Formula  Space group  System  Functional  Remark  Result
cubic CdPo  F-43m, #216  temperature: 300  r²SCAN+rVV10  without scattering by electrons  largest eigenvalue of κ_lat (r2SCAN, phonon BTE, T = 300 K) 2.45 W m⁻¹ K⁻¹; κ_L (avg., isotopically pure, 300 K, r2SCAN-BTE) 2.47 W m⁻¹ K⁻¹; κ_lat along the a axis at 300 K from the phonon Boltzmann equation in r2SCAN 2.45 W m⁻¹ K⁻¹; κ_L along b at 300 K (r2SCAN, phonon BTE) 2.45 W m⁻¹ K⁻¹; lattice thermal conductivity κ_L in the c direction at 300 K from the phonon BTE with the r2SCAN functional 2.45 W m⁻¹ K⁻¹
cubic Hf-Co-Ga compound Hf6Co7Ga16  Fm-3m, #225  -  r2SCAN  -  Hf-5d N(E_F) per eV per Hf atom 0.81; Co-3d N(E_F) per eV per Co atom 1.21; Ga-4s N(E_F) per eV per Ga atom 0.032; Ga-4p N(E_F) per eV per Ga atom 0.19
cubic magnesium cadmium selenide MgCd3Se4  P-43m, #215  -  r²SCAN+rVV10  -  calculated density 5.06 g/cm3; formation energy ΔE_cp relative to the most competing phases 8 meV per atom; cohesive energy of the solid 2.98 eV per atom
tetragonal calcium scandium antimonide CaScSb  P4/nmm, #129  -  PET-OMAD-S (machine-learned potential)  -  V/N 26.3 Å³ per atom
orthorhombic Sc-Zn-In compound Sc3ZnIn  Cmcm, #63  -  r2SCAN  metallic, and in good metals electrons carry most of the heat  bulk-to-shear modulus ratio 1.79; longitudinal sound velocity 5.06 km/s; sound velocity v_T (shear mode) 2.86 km/s; mean acoustic wave velocity 3.18 km/s; θ_D 341 K; minimum lattice thermal conductivity κ_min 0.78 W m⁻¹ K⁻¹
tetragonal ruthenium gallium germanide Ru3GaGe2  P4/mmm, #123  99Ru Mössbauer effect  r2SCAN  -  site-averaged isomer shift δ_IS (rel. to Ru metal) -0.63 mm/s
tetragonal barium silver gallium germanide Ba2AgGa3Ge4  P-4m2, #115  -  r2SCAN  -  intraband plasma frequency 4.42 eV; rms electron group velocity at E_F 7.01 ×10⁵ m/s; ρ_0λ product 21.4 ×10⁻¹⁶ Ω m²; smallest principal plasma frequency 1.42 eV; ħω_p (max) 5.32 eV; ρλ along the most favorable axis 15.2 ×10⁻¹⁶ Ω m²
hexagonal Ba-La compound Ba3La  P-6m2, #187  -  r2SCAN  -  shortest Ba–La distance 4.15 Å; nearest-neighbour Ba–Ba distance 4.30 Å
TiPtPd2  Cmcm  -  HSE06  -  DOS near E_F (about ±0.2 eV) 0.229 states/eV per atom
P-3m1 Er2O2Se(01-11) on P-3m1 AgScSe2(10-14)  -  -  r²SCAN+rVV10 with HSE06 band edges  4f levels left out  band offset VBM(Er2O2Se) − VBM(AgScSe2) -0.536 eV; band offset CBM(Er2O2Se) − CBM(AgScSe2) 1.09 eV
Ir3Ge  I4/mcm  -  PBEsol  -  V/N 14.1 Å³ per atom
triclinic sodium lead oxide Na4PbO4  P-1, #2  O self-interstitial (O_i)  r²SCAN with HSE06 band edges  -  zero-phonon line for electron capture in charge state +1 1.48 eV; relaxation energy for electron capture in charge state +1 1.42 eV
Er3O4I  P4/mmm  -  HSE06  4f levels left out  calculated min. direct gap 2.81 eV; calculated band-gap energy (incl. SOC) 2.83 eV
triclinic copper palladium oxide CuPdO3  P-1, #2  -  r²SCAN with spin–orbit coupling  -  Cu orbital magnetic moment (spin quantization axis along [1 0.71 −0.77]) 0.022 Bohr magnetons; Pd orbital magnetic moment (spin quantization axis along [1 0.71 −0.77]) 0.000 Bohr magnetons; Cu orbital magnetic moment (spin quantization axis along [0.27 0.19 1]) 0.028 Bohr magnetons; Pd orbital magnetic moment (spin quantization axis along [0.27 0.19 1]) 0.002 Bohr magnetons
Fe2P-type Pd2Ge  -  -  HSE06  -  lowest zone-centre optic mode frequency (negative when imaginary) 57.07 cm⁻¹
rhombohedral Zn4CdSe4Te  R3m, #160  at a pressure of 0.5 GPa  CHGNet 0.3.0 (machine-learned potential)  -  lowest zone-centre optic mode frequency (negative when imaginary) 14.48 cm⁻¹
Y3IrAl3SnGe  P-6  -  r2SCAN  -  Y-4d N(E_F) per eV per Y atom 0.42; Ir-5d N(E_F) per eV per Ir atom 0.20; Al-3p N(E_F) per eV per Al atom 0.12; Sn-5s N(E_F) per eV per Sn atom 0.007; Sn-5p N(E_F) per eV per Sn atom 0.080; Ge-4s N(E_F) per eV per Ge atom 0.009
hexagonal Ta2N  P-31m, #162  P dopant on a N site (PN) (site 2 of 2), substituted fraction x = 1/9  r²SCAN+SOC  -  DOS near E_F (about ±0.4 eV) 0.367 states/eV per atom
La3Au8Al3  C2/m  -  r2SCAN  -  electronic density of states at the Fermi level N(E_F) 0.48 per eV per atom
NiZn5  R32  -  r²SCAN+rVV10  -  DOS near E_F (about ±0.2 eV) 0.309 states/eV per atom
orthorhombic Ir-Zn compound IrZn3  Pmmn, #59  -  r2SCAN  -  elastic stiffness C11 274 GPa; elastic stiffness C12 103 GPa; elastic stiffness C13 114 GPa; elastic stiffness C22 265 GPa; elastic stiffness C23 103 GPa; elastic stiffness C33 217 GPa
Pd12Au3Ga  P4/mmm  -  r2SCAN  -  total spin moment (SOC included) 0.48 μB per formula unit
rhombohedral Sc6SeO12  R-3, #148  T = 600 K  r2SCAN  -  cubic-to-harmonic force ratio in percent at classical thermal displacements 18; four-phonon percentage of the total scattering rate of heat-carrying phonons 14; tunnelling contribution as a percentage of thermal conductivity 27
tetragonal cesium potassium bromide CsK8Br  I4/mmm, #139  -  optB86b-vdW  -  total magnetic moment per atom 0.00 μB per atom